Q: What does DFT-r2SCAN give for MgSi (space group #2)?
A: The real part of the dielectric function at 633 nm is 14 and the absorptive part ε2 of the complex permittivity for 633 nm light is 18.

Q: What does r2SCAN+rVV10 give for Tb4SiBr6 (space group #55)?
A: The real part of the dielectric function at 633 nm is 10 and the absorptive part ε2 of the complex permittivity for 633 nm light is 2.2.

Task: estimate the DFT-r2SCAN result for GdCo2B2 (space group #139).
Answer: real part of the dielectric function at 633 nm 2.9 and absorptive part ε2 of the complex permittivity for 633 nm light 17

Task: estimate the DFT-r2SCAN result for CrNi6In (space group #123).
Answer: real part of the dielectric function at 633 nm -16 and absorptive part ε2 of the complex permittivity for 633 nm light 30